DFT results

compound & space group & theory & (ρλ)_max (worst transport axis) [×10⁻¹⁶ Ω m²] & current spin polarization [%] \\
\hline
Sc$_{4}$Co$_{2}$In$_{5}$ & P2/m & DFT-r2SCAN & 35.0 & 13 \\